DFT results

Ba2InSbSe5 in Cmc2_1, Cr-for-In substitution by r²SCAN+rVV10 with HSE06 band edges (remark: further charges may be stable; By its imaginary polar vibration the perfect crystal would distort at 0 K, and these numbers are for the undistorted form) => (+/0) charge transition level above the VBM 0.48 eV, (+/0) charge transition level below the CBM 0.99 eV, (0/-) charge transition level above the VBM 0.71 eV, (0/-) charge transition level below the CBM 0.77 eV, (-/2-) charge transition level above the VBM 1.29 eV, (-/2-) charge transition level below the CBM 0.19 eV